Computed values

Crystal	Space group	Method	Result	measured
CeLa$_{3}$Na$_{4}$Se$_{8}$	R$\bar{3}$m, No. 166	r²SCAN+rVV10	E$_{hull}$ 0.0 meV per atom; cohesive energy E$_{c}$ 4.70 eV per atom; mass density 4.77 g cm⁻³	-
C$_{14}$H$_{14}$O$_{3}$	P2$_{1}$, No. 4	r²SCAN+rVV10	E$_{hull}$ 158 meV per atom; cohesive energy E$_{c}$ 5.05 eV per atom; mass density 1.36 g cm⁻³	-
I$_{8}$K$_{3}$Na$_{3}$Sr	R$\bar{3}$m, No. 166	r²SCAN+rVV10	E$_{hull}$ 14 meV per atom; cohesive energy E$_{c}$ 2.96 eV per atom; mass density 3.57 g cm⁻³; DFT+SOC formation energy -1.629 eV per atom	-
Li1 Rb3 S8 U3	R-3m	r²SCAN+rVV10	E$_{hull}$ 36 meV per atom; cohesive energy E$_{c}$ 4.82 eV per atom; mass density 4.79 g cm⁻³; DFT+SOC formation energy -1.707 eV per atom	-
CuNa$_{2}$O$_{6}$Pt$_{2}$	C2/m, No. 12	r2SCAN	E$_{hull}$ 0.0 meV per atom; cohesive energy E$_{c}$ 4.18 eV per atom; mass density 7.50 g cm⁻³; DFT+SOC formation energy -1.065 eV per atom	-
ClO$_{2}$PuSr	P2$_{1}$/m, No. 11	r2SCAN	E$_{hull}$ 89 meV per atom; cohesive energy E$_{c}$ 5.50 eV per atom; mass density 6.10 g cm⁻³; DFT+SOC formation energy -3.081 eV per atom	-
BH$_{12}$N$_{4}$Na	Cc, No. 9	r2SCAN	E$_{hull}$ 227 meV per atom; cohesive energy E$_{c}$ 3.22 eV per atom; mass density 1.13 g cm⁻³	-
Na2SrAsH	P4/mmm	r2SCAN	E$_{hull}$ 60 meV per atom; cohesive energy E$_{c}$ 2.53 eV per atom; mass density 3.28 g cm⁻³	-
Ca$_{5}$P$_{8}$	C2/m, No. 12	r2SCAN	E$_{hull}$ 0.0 meV per atom; cohesive energy E$_{c}$ 3.97 eV per atom; mass density 2.54 g cm⁻³	-
Ag$_{7}$AlF$_{12}$	P$\bar{1}$, No. 2	r2SCAN	E$_{hull}$ 18 meV per atom; cohesive energy E$_{c}$ 3.46 eV per atom; mass density 6.17 g cm⁻³	-
As$_{2}$Na$_{8}$S	C2/m, No. 12	r2SCAN	E$_{hull}$ 36 meV per atom; cohesive energy E$_{c}$ 2.29 eV per atom; mass density 2.33 g cm⁻³	-
GeLuSe$_{3}$Tl	P2$_{1}$/m, No. 11	r²SCAN+rVV10	E$_{hull}$ 26 meV per atom; cohesive energy E$_{c}$ 4.27 eV per atom; mass density 6.84 g cm⁻³; DFT+SOC formation energy -1.055 eV per atom	-
Ce1 Cl2 S2	C2/m	r²SCAN+rVV10	E$_{hull}$ 82 meV per atom; cohesive energy E$_{c}$ 4.43 eV per atom; mass density 3.40 g cm⁻³	-
FrH$_{4}$Rh	C2/c, No. 15	r2SCAN	E$_{hull}$ 47 meV per atom; mass density 5.24 g cm⁻³; DFT+SOC formation energy -0.207 eV per atom	-
Cl$_{6}$HgInU	P$\bar{3}$1c, No. 163	r²SCAN+rVV10	E$_{hull}$ 201 meV per atom; cohesive energy E$_{c}$ 3.41 eV per atom; mass density 4.14 g cm⁻³; DFT+SOC formation energy -1.496 eV per atom	-
AgSbSe	Pnma, No. 62	r²SCAN+rVV10	E$_{hull}$ 70 meV per atom; cohesive energy E$_{c}$ 2.98 eV per atom; mass density 5.91 g cm⁻³; DFT+SOC formation energy -0.088 eV per atom	-
BaSnF4	Amm2	r2SCAN	E$_{hull}$ 79 meV per atom; cohesive energy E$_{c}$ 4.73 eV per atom; mass density 4.81 g cm⁻³; DFT+SOC formation energy -3.253 eV per atom	BaSnF4 (tetragonal, P4/nmm): density 5.15 g/cm³ (X-ray density)
CeNa$_{2}$PuS$_{4}$	P2/m, No. 10	r2SCAN	E$_{hull}$ 1 meV per atom; cohesive energy E$_{c}$ 4.66 eV per atom; mass density 4.76 g cm⁻³; DFT+SOC formation energy -2.004 eV per atom	-
C$_{15}$H$_{13}$ClN$_{2}$OS	P$\bar{1}$, No. 2	r²SCAN+rVV10	E$_{hull}$ 254 meV per atom; cohesive energy E$_{c}$ 5.00 eV per atom; mass density 1.48 g cm⁻³	-
AgCl$_{6}$Sr$_{2}$	P2$_{1}$/c, No. 14	r²SCAN+rVV10	E$_{hull}$ 14 meV per atom; cohesive energy E$_{c}$ 3.79 eV per atom; mass density 3.62 g cm⁻³	-
C8H12CuN6O4	P-1	r²SCAN+rVV10	E$_{hull}$ 384 meV per atom; cohesive energy E$_{c}$ 4.46 eV per atom; mass density 1.81 g cm⁻³	-
CdCl$_{4}$Sn	P2/m, No. 10	r²SCAN+rVV10	E$_{hull}$ 63 meV per atom; cohesive energy E$_{c}$ 2.93 eV per atom; mass density 3.81 g cm⁻³; DFT+SOC formation energy -1.254 eV per atom	-
Ag$_{2}$F$_{3}$K	Cmc2$_{1}$, No. 36	r2SCAN	E$_{hull}$ 42 meV per atom; cohesive energy E$_{c}$ 3.26 eV per atom; mass density 5.47 g cm⁻³	-
IOSeU	R3m, No. 160	r²SCAN+rVV10	E$_{hull}$ 97 meV per atom; cohesive energy E$_{c}$ 5.21 eV per atom; mass density 8.01 g cm⁻³; DFT+SOC formation energy -1.982 eV per atom	-
C$_{7}$H$_{7}$ClN$_{2}$O$_{3}$	C2/c, No. 15	r²SCAN+rVV10	E$_{hull}$ 307 meV per atom; cohesive energy E$_{c}$ 4.81 eV per atom; mass density 1.60 g cm⁻³	-
CaSb$_{2}$Zn$_{2}$	P$\bar{3}$m1, No. 164	r²SCAN+rVV10	E$_{hull}$ 0.0 meV per atom; cohesive energy E$_{c}$ 2.79 eV per atom; mass density 5.48 g cm⁻³; DFT+SOC formation energy -0.552 eV per atom	-
SiSeS	P21/c	r²SCAN+rVV10	E$_{hull}$ 5 meV per atom; cohesive energy E$_{c}$ 4.15 eV per atom; mass density 3.08 g cm⁻³	SiSeS (phase not stated): density 2.67 g/cm³ (orthorhombic, shock-synthesised, X-ray density)
Ba$_{2}$CoNpO$_{6}$	Fm$\bar{3}$m, No. 225	r²SCAN+U	E$_{hull}$ 0.0 meV per atom; mass density 7.61 g cm⁻³	-
Cu2ZrS3	C2/m	r2SCAN	E$_{hull}$ 0.0 meV per atom; cohesive energy E$_{c}$ 4.76 eV per atom; mass density 4.62 g cm⁻³	-
CuO$_{4}$Pb$_{3}$	Cmcm, No. 63	r²SCAN+rVV10	E$_{hull}$ 79 meV per atom; cohesive energy E$_{c}$ 4.18 eV per atom; mass density 7.70 g cm⁻³; DFT+SOC formation energy -0.988 eV per atom	-
K$_{2}$Pb$_{2}$Se$_{6}$U	C2/m, No. 12	r²SCAN+rVV10	E$_{hull}$ 57 meV per atom; cohesive energy E$_{c}$ 3.84 eV per atom; mass density 5.63 g cm⁻³; DFT+SOC formation energy -1.071 eV per atom	-
GeSeTe$_{3}$Zr	Cmc2$_{1}$, No. 36	r²SCAN+rVV10	E$_{hull}$ 47 meV per atom; cohesive energy E$_{c}$ 4.03 eV per atom; mass density 6.02 g cm⁻³; DFT+SOC formation energy -0.653 eV per atom	-